Calculated properties

Q: What does r2SCAN give for Mg2Zn3Al2 [C2/m]?
A: The enthalpy of formation is 0.01 eV/atom.